Computed values

| Crystal | Symmetry | Method | Result |
|---|---|---|---|
| Zr2NbRh5 | Pbam | r2SCAN meta-GGA | Im ε_inter at ħω = 3 eV 22; Im ε_inter at ħω = 5 eV 15 |
| tetragonal GdRuSi | #129 | r2SCAN meta-GGA | Im ε_inter at ħω = 3 eV 9.3; Im ε_inter at ħω = 5 eV 9.7 |
| AuSnTe3 | P-1 | r2SCAN+rVV10 | Im ε_inter at ħω = 0.5 eV 7.7; Im ε_inter at ħω = 0.75 eV 18; Im ε_inter at ħω = 1 eV 21; Im ε_inter at ħω = 1.25 eV 21; Im ε_inter at ħω = 1.5 eV 15; Im ε_inter at ħω = 2 eV 13 |
| orthorhombic La7Sn3C2 | #65 | r2SCAN meta-GGA | Im ε_inter at ħω = 3 eV 12; Im ε_inter at ħω = 5 eV 8.4 |